{"formula": "IrZn2", "sg": "Pnma", "xc": "r²SCAN", "mean Bader charge on iridium atoms [e]": -0.88, "mean Bader charge on zinc atoms [e]": 0.44}